First-principles data

Q: What does spin-polarised G0W0 from r²SCAN give for ilmenite NiTiO3 [R-3] (start: r²SCAN)?
A: The energy of the lowest unoccupied d state above the CBM (G0W0 from r2SCAN) is 0.00 eV.